Compound; Space group; Functional; Remark; Result
intermetallic Zr5Ti3Pd2Au2; Imm2; DFT (r2SCAN); -; "cell volume 459.1 Å³; number of formula units Z 2; volume per atom 19.13 Å³"
Fe2B2O5; P-1; revPBE+D3; D3 may have made this false; "cell volume 176.2 Å³; number of formula units Z 2"
calcium silver gold nitride Ca4AgAuN; Cmcm; DFT (r2SCAN); -; "cell volume 688.8 Å³; number of formula units Z 4"
lithium tin arsenide LiSnAs; R-3m; r2SCAN+rVV10; -; cell volume (hexagonal axes, Z = 6) 394.9 Å³
ordered Hf0.5Zr0.5GeO4; I-4; PET-OMAD-S (machine-learned potential); -; "cell volume 247.3 Å³; number of atoms in the cell 24"
BiSnSbO6; P312; hybrid DFT (HSE06); -; "cell volume 122.9 Å³; number of atoms in the cell 9; volume per atom 13.66 Å³"
ordered In0.5Al0.25Ga0.25Se; I-42m; MS2; -; "cell volume 403.7 Å³; number of atoms in the cell 16"
Ba2CoCrO5; Ima2; PBE+U; -; "cell volume 581.8 Å³; number of formula units Z 4"
cobalt nickel silicide Co2Ni3Si10; I4/mmm; PET-OMat-S (machine-learned potential); -; "cell volume 390.9 Å³; number of formula units Z 2"
ordered Cd0.6Zn0.4S0.2Se0.8; R3m; DFT (r2SCAN); -; cell volume (hexagonal axes, 30 atoms) 770.1 Å³
CrCo5; P4/mmm; DFT (r2SCAN); doubtful; cell volume (Z = 1) 65.21 Å³
ruthenium iridium nickel silicide RuIrNiSi6; P3m1; vdW-DF-C09; -; "cell volume 132.3 Å³; number of formula units Z 1"
antifluorite Mg2Sn; Fm-3m; PW91; -; "cell volume (12 atoms) 313.9 Å³; volume per atom 26.16 Å³"
HfSiF8; P42/m; r2SCAN+rVV10; -; "cell volume 294.2 Å³; number of formula units Z 2"
vanadium iridium oxide VIrO4; I41md; PBE+U; -; "cell volume 256.8 Å³; number of formula units Z 4"
intermetallic Fe5CoPd3Pt; Pmm2; EAM (force field); -; cell volume (Z = 1) 128.9 Å³
intermetallic KCu14Ag3; P-3m1; DFT (r2SCAN); -; "cell volume 596.2 Å³; number of formula units Z 2; volume per atom 16.56 Å³"
barium scandium gold oxide Ba2ScAuO4; P4/mmm; DFT-LDA; -; cell volume (8 atoms) 134.3 Å³
magnesium oxide MgO; -; DFT (r2SCAN); -; "cell volume 73.82 Å³; number of formula units Z 4; volume per atom 9.228 Å³"
intermetallic FeZn5; Cmmm; DFT (PBEsol); -; "cell volume 156.6 Å³; number of atoms in the cell 12"
WGeSi; I4mm; hybrid DFT (HSE06); -; "cell volume 84.86 Å³; number of formula units Z 2"
magnesium tungsten nitride Mg3WN3; Cmcm; DFT (PBEsol); -; cell volume (Z = 4) 320.5 Å³
alpha-ZrW2O8; -; revPBE; -; "cell volume 815.8 Å³; number of atoms in the cell 44"
Ca2AsH; P4/mmm; DFT (PBEsol); -; cell volume (4 atoms) 85.20 Å³